Ti-Nb-Au compound TiNb6Au [Amm2] by r²SCAN → energy above hull (E_hull) 25 meV atom⁻¹, cohesive energy of the solid 5.94 eV atom⁻¹, N(EF) 0.77 per eV per atom, bare Sommerfeld coefficient 14.48 mJ/(mol K²), ρ 9.41 g/cm^3, energy of formation including the spin-orbit interaction -0.114 eV atom⁻¹
Cr-Rh-Ni compound Cr4Rh4Ni5 [I4/m] by PBEsol+DMFT → Sommerfeld coefficient γ 49.66 mJ/(mol K²)
Pd-Au-Zn compound Pd9Au2Zn [P4/mmm] by r²SCAN → energy above hull (E_hull) 7 meV atom⁻¹, cohesive energy of the solid 3.92 eV atom⁻¹, N(EF) 1.09 per eV per atom, bare Sommerfeld coefficient 30.7 mJ/(mol K²), ρ 12.91 g/cm^3, energy of formation including the spin-orbit interaction -0.158 eV atom⁻¹
nickel tungsten oxide NiW2O7 [C2/c] by PET-OMat, harmonic, at constant volume, on a structure that the potential relaxed and DFT didn't → harmonic phonon heat capacity at 298 K calculated with a machine-learned potential 186 J/(mol K)
STeV [P3m1] by r2SCAN+rVV10 → energy above hull (E_hull) 144 meV atom⁻¹, cohesive energy of the solid 4.27 eV atom⁻¹, N(EF) 0.31 per eV per atom, bare Sommerfeld coefficient 2.16 mJ/(mol K²), ρ 5.27 g/cm^3, energy of formation including the spin-orbit interaction -0.763 eV atom⁻¹
vanadium hydride VH [Cccm] by GGA-PBEsol → lowest ω_opt(Γ) (< 0 if imaginary) 174.0 cm-1, mean coefficient of linear thermal expansion at T = 300 K 5.536 ×10⁻⁶ K⁻¹, Grüneisen coefficient at a temperature of 300 K 1.211, constant-pressure heat capacity (Cp) at 300 K 25.08 J/(mol K), standard entropy at 298.15 K 27.18 J/(mol K)
Hf2TiAu9 [P-3m1] by PBEsol+DMFT → Sommerfeld coefficient γ 63.47 mJ/(mol K²)
C2Mo4PSi [P-6m2] by PBEsol+DMFT → Sommerfeld coefficient γ 13.664 mJ/(mol K²)